- PrFeSb3 (Pbcm): DFT (r2SCAN) ⟨μ_spin(Fe)⟩ apportioned from the total spin moment 2.26 μB